Q: What does r²SCAN give for CaAg2 [Imma]?
A: The energy above hull is 0.0 meV/atom, the cohesive energy is 2.89 eV/atom, the states at Fermi level is 0.36 per eV per atom, the unenhanced Sommerfeld coefficient is 2.52 mJ/(mol K²) and the density is 6.15 g/cm³.